DFT results

tetragonal IrIn4I in P4/nbm, treated as non-magnetic by r2SCAN meta-GGA → volume 27.9 Å³ per atom
orthorhombic Li2Ni3S4 in Fmmm by DFT (PBE) → density 2.80 g/cm³, energy above competing phases 82 meV/atom, cohesive energy 3.92 eV/atom
cubic ordered Ga0.75Al0.25Sb in P-43m by r2SCAN+rVV10 → magnetic moment 0.00 μB per atom
hexagonal SrNb2WSe6 in P-62m, start: r²SCAN by GW (G0W0 from r2SCAN) → calculated band gap 1.52 eV
rhombohedral ordered Ge0.5Si0.5CrTe3 in R3, freestanding sheet, number of layers: 1 by PBE+D3(BJ) → cleavage energy 0.43 J/m²
tetragonal TbSc4S5 in I4/m by DFT (PBEsol) (remark: 4f moments left out) → magnetic moment 0.00 μB per atom
Mg2Ga2H in Amm2 by r2SCAN meta-GGA → formation energy -0.03 eV per atom
rhombohedral Li2SnTeO6 in R3 by DFT (PBE) → static dielectric constant 14.9
monoclinic AlBN2 in Pm by GW (G0W0 from PBE) → calculated smallest direct gap 4.570 eV
NiAs-type scandium monotelluride by r2SCAN meta-GGA → volume 25.7 Å³ per atom
triclinic PdPtSe2S2 in P-1, freestanding sheet, number of layers: 1 by DFT-LDA → cleavage energy 0.43 J/m²
rock-salt silver(I) chloride, +3% [001] uniaxial strain by DFT-LDA → lowest optical phonon at the zone centre (negative if imaginary) 86.22 cm⁻¹, mean electronic relative permittivity 5.805; vs measured: unstrained AgCl (Fm-3m): electronic permittivity = 3.97 (low temperature)